Calculated properties

rhombohedral potassium sodium cadmium bromide KNaCd2Br6 (space group R3) was studied in r²SCAN+rVV10, where its formation energy equals -1.3 eV/atom.